{"compound": "Ti2VIr2CuAl2", "space_group": "P-4m2", "method": "r2SCAN with spin–orbit coupling", "orbital moments (spins along c, Cu) [μB]": 0.005, "orbital moments (spins along a, Cu) [μB]": 0.006}
{"compound": "Ti2FeCoSb2", "space_group": "No. 115", "method": "r2SCAN with spin–orbit coupling", "orbital moments (spins along c, Ti) [μB]": -0.006, "orbital moments (spins along a, Ti) [μB]": -0.007}
{"compound": "Co", "space_group": "No. 225", "method": "r2SCAN with spin–orbit coupling", "orbital moments (spins along a, Co) [μB]": 0.070}
{"compound": "ScCoAs", "space_group": "No. 189", "method": "r2SCAN with spin–orbit coupling", "orbital moments (spins along c, Co) [μB]": 0.045, "orbital moments (spins along a, Co) [μB]": 0.048}
{"compound": "CrCo2Ni9", "space_group": "P4/mmm", "method": "r2SCAN with spin–orbit coupling", "orbital moments (spins along c, Co) [μB]": 0.085, "orbital moments (spins along a, Co) [μB]": 0.089}
{"compound": "MoMnRhSi", "space_group": "No. 216", "method": "r2SCAN with spin–orbit coupling", "orbital moments (spins along a, Mo) [μB]": 0.007, "orbital moments (spins along a, Mn) [μB]": 0.017, "orbital moments (spins along a, Rh) [μB]": -0.005}
{"compound": "CrSnF5", "space_group": "No. 71", "method": "r2SCAN with spin–orbit coupling", "orbital moments (spins along b, Cr) [μB]": -0.028}
{"compound": "HfNi4Rh", "space_group": "No. 216", "method": "r2SCAN with spin–orbit coupling", "orbital moments (spins along a, Hf) [μB]": -0.007, "orbital moments (spins along a, Ni) [μB]": 0.026, "orbital moments (spins along a, Rh) [μB]": 0.042}
{"compound": "Ti2CoRh", "space_group": "No. 225", "method": "r2SCAN with spin–orbit coupling", "orbital moments (spins along a, Co) [μB]": 0.041, "orbital moments (spins along a, Rh) [μB]": 0.012}
{"compound": "Sr3LaMnCrO8", "space_group": "No. 38", "method": "r2SCAN with spin–orbit coupling", "orbital moments (spins along c, Cr) [μB]": -0.025, "orbital moments (spins along b, Cr) [μB]": -0.025}
{"compound": "CoRh2Zn", "space_group": "No. 123", "method": "r2SCAN with spin–orbit coupling", "orbital moments (spins along a, Co) [μB]": 0.070}
{"compound": "CrNiP", "space_group": "No. 62", "method": "r2SCAN with spin–orbit coupling", "orbital moments (spins along b, Ni) [μB]": 0.003, "orbital moments (spins along a, Ni) [μB]": 0.002}